First-principles data

We ran GGA-PBEsol on Ca2CdMgP4Sr2 (Cm) and found that its longitudinal speed of sound in a polycrystal is 5.115 km/s, its transverse speed of sound in a polycrystal is 3.028 km/s and its elastic Debye temperature is 345.2 K. We ran GGA-PBEsol on AsGe2Ni4SbY2 (Amm2) and found that its longitudinal speed of sound in a polycrystal is 4.892 km/s, its transverse speed of sound in a polycrystal is 2.385 km/s and its elastic Debye temperature is 313.7 K. When Al2SrY (Fm-3m) is calculated with PET-OMat-S (machine-learned potential), the longitudinal speed of sound in a polycrystal is 4.558 km/s, the transverse speed of sound in a polycrystal is 2.551 km/s and the elastic Debye temperature is 283.4 K. When AlGa2InPSb3 (Pm) is calculated with MACE-MPA-0 (machine-learned potential), the longitudinal speed of sound in a polycrystal is 4.085 km/s, the transverse speed of sound in a polycrystal is 2.219 km/s and the elastic Debye temperature is 240.2 K.